Calculations on Cd$_4$SnSiO$_8$ [F$\bar{4}$3m, no. 216] with PBE+D3(BJ) yield a unit-cell volume of 732.3 Å³ and a number of formula units Z of 4.